Computed values

At the r2SCAN+rVV10 level, BaHgSnTe4 [Fdd2, No. 43] shows a volume of 38 Å³/atom.

At the r2SCAN level, La3Pd4Ga2 [C2/m, No. 12] shows an elastic stiffness constant C46 of 3.0 GPa.

According to r2SCAN+D3(BJ), VBrCl [P3m1, No. 156] (remark: not the ground state) has a formation enthalpy of -1.6 eV atom⁻¹.

At the r2SCAN+U level, K2Pu3O8(SeO3)2 [P-1, No. 2] shows a magnetic moment of 0.3 μB per atom.

At the r2SCAN level, CaPdCuSi2 [I-4m2, No. 119] shows a bare Drude plasma energy of 5.64 eV, a smallest principal Drude plasma energy ħω_p of 5.33 eV, a lowest plasmon energy of 14.92 eV, a localised surface plasmon Q factor (−ε_1/ε_2) for 633 nm light of 0.76, a percentage of solar radiation absorbed by an opaque slab of 38 % and a daylight transmittance of a 10 nm film of 47 %.

According to HSE06, RhAs2 [P21/c, No. 14] has a calculated smallest valence-to-conduction band separation at the same k-point of 0.76 eV and a calculated band gap in the presence of spin-orbit coupling of 0.70 eV. In the lab, RhAs2 (P21/c) shows an optical gap of 1.15 eV (300 K, direct).

At the r2SCAN+rVV10 shifted to the HSE06 gap level, Ba3LaBiS6 [R-3c] shows a refractive index in the long-wavelength limit of 2.48, a high-frequency relative permittivity of 6.14, a real refractive index (589 nm) of 2.65, a Δn(λ → ∞) of 0.113, a birefringence (λ = 589 nm) of 0.140 and a V-number of 11.

At the mBJ level, HfSiO4 [Cmmm] shows an average electron effective mass of 0.61 m_0.

According to r2SCAN, the Zr 3d core level of Ba2ZrTiO6 [Fm-3m] (reference: zirconium, in space group 194) has an E_B referred to the valence-band maximum (VBM) of 179.21 eV, a core-level shift of 0.41 eV, an initial-state core-level shift of -1.56 eV and a BE shift due to core-hole screening of 1.97 eV.

According to r2SCAN+rVV10, a (201)-oriented PtSiS surface [P213, No. 198] (remark: may be polar) has a surface energy of 1.8 J m⁻².

At the r2SCAN level, YUS3 [Pnma, No. 62] shows a U-site μ_spin magnitude (incl. SOC) of 2.36 μ_B.

At the r2SCAN level, AuZn2 [Cmcm, No. 63] shows an interband contribution to ε_2 at 0.5 eV of 28, an interband contribution to ε_2 at 0.75 eV of 22, an interband contribution to ε_2 at 1 eV of 25, an interband contribution to ε_2 at 1.25 eV of 31, an interband contribution to ε_2 at 1.5 eV of 19 and an interband contribution to ε_2 at 2 eV of 17.

According to r2SCAN, ScRhPdAl [F-43m, No. 216] has a wavelength of the reflectance dip of 540 nm and a R at the reflectance dip of 32 %.

At the r2SCAN+rVV10 level, CuIn3P2Te2 [P-4m2, No. 115] (temp. 300 K) shows a force from third-order IFCs as % of that from second-order IFCs at classical thermal displacements of 19, a percent of heat-carrying phonon scattering due to four-phonon processes of 19 and a coherences' conductivity κ_C as a percentage of total lattice thermal conductivity of 0.00.

At the PBEsol level, Sc4TiN5 [I4/mmm] shows a logarithmic average phonon frequency ω_log of 37.9 meV, a London magnetic penetration depth of the defect-free crystal of 61 nm, a clean-limit coherence length of 2628 nm, a Fermi-surface variation of the superconducting energy gap Δ of 354 % and a λ_ep⟨(ħω)²⟩ of 735 meV².

At the r2SCAN level, LaYSiN2O2 [P3m1, No. 156] shows a harmonic mean of the directional hole effective masses of 1.749 m_0.